Calculated properties

1. CsAc(TeO₃)₂ (space group No. 15): r²SCAN average Bader volume of Cs 36.4 Å^3, average Bader volume of Ac 21.9 Å^3, average Bader volume of Te 20.9 Å^3, average Bader volume of O 18.1 Å^3
2. AcTeF (space group P63/mmc): r2SCAN+rVV10 occupation n_5p per Te atom 4.4, occupied Te 5p band center relative to the valence band maximum -1.41 eV, occupation n_2p per F atom 5.4, occupied F 2p band center relative to the valence band maximum -5.49 eV
3. Ba3InRuIrO9 (space group P63mc): r²SCAN computed smallest direct band-gap energy Eg,dir 0.37 eV, computed band gap in the presence of spin-orbit coupling 0.31 eV
4. Sc6In2N (space group Fm-3m): r²SCAN enthalpy of formation -0.83 eV per atom
5. CH₃Cl₃Sn (space group No. 62), at p = 1 GPa: HSE06+D3 computed Eg (direct) 5.219 eV
6. CsNpBr₄ (space group No. 63): r2SCAN+rVV10 shifted to the HSE06 gap a-axis refractive index at 589 nm 1.77, index of refraction for b-polarized light (589 nm) 1.79, refractive index for 589 nm light polarised parallel to the c-axis 1.79
7. Zr5ZnSn3 (space group P63/mcm), Ga substituting for Zn, 1 in 4: MACE-MPA-0 (machine-learned potential) ΔE_sub -0.71 eV
8. 4H-silicon carbide (space group No. 186), complex of a Be-for-Si substitution and an interstitial H atom (Be_{Si}–Hᵢ): HSE (1-/0) defect level above the top of the valence band 0.23 eV, (1-/0) defect level below the bottom of the conduction band 2.91 eV
9. CsRbZnSn (space group No. 11): HSE computed band gap 0.85 eV
10. Sc2BiSe (space group R-3m), on the lattice of In2BiSe: MS-B86bl electronic density of states near the Fermi level (within about 0.2 eV) 0.615 states/eV per atom, average vF 3.764 10⁵ m/s
11. YMgCuP₂ (space group No. 156): r2SCAN + SOC (remark: The undoped crystal's own electrons and holes change the coefficient by 10 μV/K or more up to 10¹⁹ per cm³ at 600 K and up to 10¹⁹ at 900 K, and the second set's often at heavier doping and lower temperature too. Those values hang on the gap, and on giving electrons and holes the same relaxation time. r2SCAN usually makes a gap too narrow. HSE06 gives these bands a gap of 0.77 eV) S_undoped(300 K) with DOS scattering 428 uV/K, S_undoped(600 K) with DOS scattering 239 uV/K, S_undoped(900 K) with DOS scattering 170 uV/K
12. Sc₂HfCuAu₂Zn₃ (space group No. 38): r²SCAN total DOS at the Fermi energy calculated with SOC 0.59 per eV per atom
13. Ti₃SnO₈ (space group No. 71), valence-band holes: HSE06 + SOC S (900 K, doping 1e+18 cm⁻³) 716 uV/K, S (900 K, doping 1e+19 cm⁻³) 518 uV/K, S (900 K, doping 1e+20 cm⁻³) 321 uV/K, S (900 K, doping 1e+21 cm⁻³) 143 uV/K
14. BaSn₃O₄ (space group No. 190): GGA-PBEsol enthalpy of formation -1.80 eV per atom
15. Ca8Au2Zn (space group Cm): r²SCAN shortest Ca–Au distance 3.02 Å, shortest Ca–Zn distance 3.19 Å
16. Cu₀.₂₅Ag₀.₇₅AlS₂ (space group No. 122), random substitutional alloy: r²SCAN enthalpy of formation -0.92 eV per atom